Simulation summary

compound, symmetry, theory, DOS within ~0.4 eV of E_F [states/eV per atom]
Ti-Ga-Sn compound Ti6GaSn2, "P31m, trigonal", r2SCAN, 0.859